First-principles data

Br$_{5}$ClInSr$_{2}$Tl (space group P1, triclinic) by DFT-PBEsol => unit cell volume 367.1 Å³, number of formula units Z 1
IrPt$_{3}$Si$_{4}$ (space group Pm, monoclinic) by PET-OMat-S (machine-learned potential) => conventional cell volume (Z = 1) 120.5 Å³
Al$_{2}$HfNiO$_{6}$ (space group R3, rhombohedral) by r²SCAN+U => unit cell volume (hexagonal axes, 30 atoms) 294.9 Å³
ClI$_{2}$O$_{6}$Y (space group P$\bar{6}$m2, hexagonal) by r²SCANh => volume of the unit cell 320.8 Å³, number of atoms in the cell 10
CoTi2O5 (space group Cmcm) by r²SCANh => cell volume V 361.6 Å³, number of formula units Z 4, volume per atom 11.30 Å³
Rb$_{2}$S$_{4}$ScY (space group P2/m, monoclinic) by DFT-HSE06 => unit cell volume (8 atoms) 206.8 Å³
HgLa$_{4}$Mg$_{2}$Sn (space group Pmmm, orthorhombic) by DFT-HSE06 => unit cell volume 246.0 Å³, number of formula units Z 1
Bi$_{2}$Te$_{3}$ (space group R$\bar{3}$m, rhombohedral) by PET-OMAD-S+D3(BJ) (machine-learned potential) => volume of the conventional unit cell (hexagonal axes) 473.2 Å³, number of formula units Z 3
RuSe$_{2}$ (space group Pnnm, orthorhombic) by DFT-PBEsol => cell volume V 107.8 Å³, number of atoms in the cell 6
Ga$_{12}$PtY$_{4}$ (space group Im$\bar{3}$m, cubic) by DFT-r2SCAN => unit cell volume 630.0 Å³, number of atoms in the cell 34, volume per atom 18.53 Å³
HgPb$_{4}$SSe$_{4}$ (space group I4/m, tetragonal) by PET-MAD-S 1.6 (machine-learned potential) => cell volume (Z = 2) 559.6 Å³, volume per atom 27.98 Å³
PdPt2PTe (space group P21/m) by DFT-PBEsol => unit cell volume (Z = 2) 178.0 Å³